DFT results

DFT-PBEsol gives MgZr2Cu (P4mm) a unit cell volume (4 atoms) of 77.06 Å³.